Computed values

crystal, space group, method, result
Rb3Ce2US6, C2/m, r2SCAN+rVV10, Ce-site μ_spin magnitude (incl. SOC) 1.01 μB; U-site μ_spin magnitude (incl. SOC) 2.41 μB
HfZr₂Mn₉, "P3m1, #156", r2SCAN, Hf-site μ_spin magnitude (incl. SOC) 0.15 μB; Zr-site μ_spin magnitude (incl. SOC) 0.26 μB
Pa₂CoC₂, "I4/mmm, #139", r2SCAN, Co-site μ_spin magnitude (incl. SOC) 1.10 μB
Gd₂Ti₂O₅Te₂, "I4/mmm, #139", r2SCAN+rVV10, Gd-site μ_spin magnitude (incl. SOC) 6.87 μB
SrCoHf₂N₄, "Cmcm, #63", r2SCAN, Co-site μ_spin magnitude (incl. SOC) 1.85 μB
Ag₂CuUCl₈, "P2/m, #10", r2SCAN+rVV10, Cu-site μ_spin magnitude (incl. SOC) 0.35 μB; U-site μ_spin magnitude (incl. SOC) 1.51 μB
YbSnF₆, "R3̄, #148", r2SCAN, Yb-site μ_spin magnitude (incl. SOC) 0.17 μB
MnPt₁₂Al₃, "P4/mmm, #123", r2SCAN, Mn-site μ_spin magnitude (incl. SOC) 4.05 μB
YBi₂O₄Se, "P4/mmm, #123", r2SCAN, Se-site μ_spin magnitude (incl. SOC) 0.69 μB
Na₂Ca₂OsO₆, "C2/m, #12", r2SCAN, Os-site μ_spin magnitude (incl. SOC) 0.85 μB
V₂Pt₉Zn, "P4/mmm, #123", r2SCAN, V-site μ_spin magnitude (incl. SOC) 1.36 μB
La2IrPd3As4, P-4m2, r2SCAN, Ir-site μ_spin magnitude (incl. SOC) 0.14 μB; total spin mag. moment incl. SO coupling 0.23 μB per formula unit
TiV₃Sb₂(PO₄)₆, "P1, #1", r2SCAN+U, Ti-site μ_spin magnitude (incl. SOC) 0.70 μB; V-site μ_spin magnitude (incl. SOC) 1.51 μB; total spin mag. moment incl. SO coupling 7.00 μB per formula unit
Fe₂HfSnO₆, "P1, #1", r2SCAN+U, Fe-site μ_spin magnitude (incl. SOC) 3.39 μB
orthorhombic perovskite BaPuO₃, -, r2SCAN, Pu-site μ_spin magnitude (incl. SOC) 3.39 μB; total spin mag. moment incl. SO coupling 3.83 μB per formula unit
Rb₂NpSi₃O₉, "P6₃/m, #176", r2SCAN+U, Np-site μ_spin magnitude (incl. SOC) 2.50 μB